DFT results

* Nd2CrO4 (I4/mmm): r2SCAN meta-GGA (remark: 4f moments left out) magnetic moment 0.00 μB/formula unit
* Sc3Co2Pd (P4/mmm): PBEsol+SOC magnetic moment 0.89 μB/formula unit
* Zr27O11 (P321): r2SCAN meta-GGA magnetic moment 0.00 μB/formula unit
* Co2 Ni4 Pt3 (C2/m, No. 12): PBEsol+SOC magnetic moment 7.11 μB/formula unit
* Ce1 Ir3 Sn2 (P6mm, No. 183): r2SCAN meta-GGA magnetic moment 0.00 μB/formula unit
* C40 NbSi2 (P6222): revPBE magnetic moment 0.00 μB/formula unit
* La2 N3 Si1 (Cmce, No. 64): r2SCAN meta-GGA magnetic moment 0.00 μB/formula unit
* B1 Ba2 F7 (I-4m2, No. 119): GGA-PBEsol magnetic moment 0.00 μB/formula unit
* Cs2 H4 Sr1 (I4/mmm, No. 139): r2SCAN+rVV10 magnetic moment 0.00 μB/formula unit
* Au4 Cu4 Ru1 (I4/mmm, No. 139): r2SCAN meta-GGA (remark: another spin order may be lower) magnetic moment 1.55 μB/formula unit
* BaPd3Be2 (P6/mmm): r2SCAN meta-GGA magnetic moment 0.00 μB/formula unit
* Cr1 Li1 Se2 (I41/amd, No. 141): r2SCAN meta-GGA magnetic moment 3.0 μB/formula unit
* Al4 Pt5 Rh2 Y1 (I4/mmm, No. 139): r2SCAN meta-GGA magnetic moment 0.00 μB/formula unit
* Co1 Hf8 Rh1 Zn2 (I4/mmm, No. 139): DFT-LDA magnetic moment 0.00 μB/formula unit
* Fe2 Ni1 Zn1 (P4/mmm, No. 123): GGA-PBEsol (remark: another spin order may be lower) magnetic moment 5.40 μB/formula unit
* CaN2 (calcium diazenide) (C2/c, No. 15): r2SCAN meta-GGA magnetic moment 0.00 μB/formula unit
* Ba2 Hf3 Nb4 O15 Sr2 (P4/mbm, No. 127): r2SCAN meta-GGA magnetic moment 0.00 μB/formula unit
* Mn1 Pd1 (Pm-3m, No. 221): HSEsol (remark: in its own antiferromagnetic order) magnetic moment 0.00 μB/formula unit
* MnSbO4 (I41md): r2SCAN+U magnetic moment 4.00 μB/formula unit
* CsH2PO4 (P21): GGA-PBE magnetic moment 0.00 μB/formula unit
* Al1 Co6 Fe5 (I4/mmm, No. 139): r2SCAN meta-GGA magnetic moment 24.81 μB/formula unit
* Al1 Fe1 Ga1 N4 Sc1 (P-3m1, No. 164): r2SCAN meta-GGA magnetic moment 0.00 μB/formula unit
* Al2 Ba1 Se4 (I422, No. 97): r2SCAN meta-GGA magnetic moment 0.00 μB/formula unit
* Ge4 La1 O12 Sr3 (Im-3m, No. 229): r2SCAN+rVV10 magnetic moment 0.00 μB/formula unit